Computed values

compound & space group & system & theory & result & experimental value \\
\hline
ZrMoN$_{2}$ & P6$_{3}$/mmc & - & r2SCAN, harmonic & ratio of the frequencies just above and just below the lowest phonon gap in r2SCAN (1 for a gapless spectrum) 1.26; r2SCAN zero-point vibrational energy 64.9 meV/atom; vibrational entropy S$_{vib}$ at 298 K (r2SCAN) 74.8 J/(mol K) & - \\
FeSi-type OsSi & P2$_{1}$3 & - & r2SCAN, harmonic & ratio of the frequencies just above and just below the lowest phonon gap in r2SCAN (1 for a gapless spectrum) 1.3; r2SCAN zero-point vibrational energy 48.2 meV/atom; vibrational entropy S$_{vib}$ at 298 K (r2SCAN) 50.0 J/(mol K) & - \\
Zr$_{5}$H$_{8}$ & I4/m & element: H & r2SCAN, harmonic & ratio of the frequencies just above and just below the lowest phonon gap in r2SCAN (1 for a gapless spectrum) 4.28; r2SCAN zero-point vibrational energy 144.2 meV/atom; vibrational entropy S$_{vib}$ at 298 K (r2SCAN) 174 J/(mol K); hydrogen phonon band centre ω$_{av}$ (r2SCAN) 1158 cm^-1; mean force constant of H (r2SCAN) 80 N/m; RMS displacement of H along one axis at 0 K (r2SCAN) 0.1222 Å & - \\
BaPd$_{2}$In & Pmmn & - & r2SCAN, harmonic & ratio of the frequencies just above and just below the lowest phonon gap in r2SCAN (1 for a gapless spectrum) 1; r2SCAN zero-point vibrational energy 19.1 meV/atom; vibrational entropy S$_{vib}$ at 298 K (r2SCAN) 181.6 J/(mol K) & - \\
Li4Au2InSn & P-4m2 & - & r2SCAN, harmonic & ratio of the frequencies just above and just below the lowest phonon gap in r2SCAN (1 for a gapless spectrum) 1.16; r2SCAN zero-point vibrational energy 35.4 meV/atom; vibrational entropy S$_{vib}$ at 298 K (r2SCAN) 276.0 J/(mol K) & - \\
α-AlF$_{3}$ & - & - & r2SCAN, harmonic & ratio of the frequencies just above and just below the lowest phonon gap in r2SCAN (1 for a gapless spectrum) 1; r2SCAN zero-point vibrational energy 72.2 meV/atom; vibrational entropy S$_{vib}$ at 298 K (r2SCAN) 65.6 J/(mol K) & standard entropy = 66.4 J/(mol K) (hexagonal, 298 K) \\
LaCuAl3 & I4mm & - & r2SCAN, harmonic & ratio of the frequencies just above and just below the lowest phonon gap in r2SCAN (1 for a gapless spectrum) 1.07; r2SCAN zero-point vibrational energy 37.5 meV/atom; vibrational entropy S$_{vib}$ at 298 K (r2SCAN) 146.0 J/(mol K) & - \\
BiClF2 & P21/m & - & r2SCAN+rVV10, harmonic & ratio of the frequencies just above and just below the lowest phonon gap in r2SCAN (1 for a gapless spectrum) 1; r2SCAN zero-point vibrational energy 35.9 meV/atom; vibrational entropy S$_{vib}$ at 298 K (r2SCAN) 128.4 J/(mol K) & - \\
ZnAlON & Pmc2$_{1}$ & - & r2SCAN, harmonic & ratio of the frequencies just above and just below the lowest phonon gap in r2SCAN (1 for a gapless spectrum) 1.02; r2SCAN zero-point vibrational energy 79.1 meV/atom; vibrational entropy S$_{vib}$ at 298 K (r2SCAN) 64.4 J/(mol K) & - \\
ZnGaAsS & Pmn2$_{1}$ & - & r2SCAN+rVV10, harmonic & ratio of the frequencies just above and just below the lowest phonon gap in r2SCAN (1 for a gapless spectrum) 1; r2SCAN zero-point vibrational energy 36.7 meV/atom; vibrational entropy S$_{vib}$ at 298 K (r2SCAN) 123.6 J/(mol K) & - \\
Al$_{2}$O$_{3}$ & P4/m & - & r2SCAN, harmonic & ratio of the frequencies just above and just below the lowest phonon gap in r2SCAN (1 for a gapless spectrum) 1; r2SCAN zero-point vibrational energy 90.9 meV/atom; vibrational entropy S$_{vib}$ at 298 K (r2SCAN) 61.0 J/(mol K) & Al2O3 (phase not stated): standard entropy = 50.9 J/(mol K) (298 K) \\
half-Heusler ZrNiSn & F-43m & - & r2SCAN, harmonic & ratio of the frequencies just above and just below the lowest phonon gap in r2SCAN (1 for a gapless spectrum) 1; r2SCAN zero-point vibrational energy 32.6 meV/atom; vibrational entropy S$_{vib}$ at 298 K (r2SCAN) 93.6 J/(mol K) & - \\
CsLi$_{2}$Sb & P-3m1 & - & r2SCAN+rVV10, harmonic & ratio of the frequencies just above and just below the lowest phonon gap in r2SCAN (1 for a gapless spectrum) 1.52; r2SCAN zero-point vibrational energy 31.4 meV/atom; vibrational entropy S$_{vib}$ at 298 K (r2SCAN) 152.0 J/(mol K) & - \\
ZnTa$_{2}$O$_{6}$ & R3 & - & r2SCAN, harmonic & ratio of the frequencies just above and just below the lowest phonon gap in r2SCAN (1 for a gapless spectrum) 1.03; r2SCAN zero-point vibrational energy 66.0 meV/atom; vibrational entropy S$_{vib}$ at 298 K (r2SCAN) 185.4 J/(mol K) & - \\
ZnSnBi$_{2}$ & I-42d & - & r2SCAN, harmonic & ratio of the frequencies just above and just below the lowest phonon gap in r2SCAN (1 for a gapless spectrum) 1.32; r2SCAN zero-point vibrational energy 19.0 meV/atom; vibrational entropy S$_{vib}$ at 298 K (r2SCAN) 190.8 J/(mol K) & - \\
MgZr$_{12}$Al$_{3}$ & Im-3m & - & r2SCAN, harmonic & ratio of the frequencies just above and just below the lowest phonon gap in r2SCAN (1 for a gapless spectrum) 1.17; r2SCAN zero-point vibrational energy 31.3 meV/atom; vibrational entropy S$_{vib}$ at 298 K (r2SCAN) 523 J/(mol K) & - \\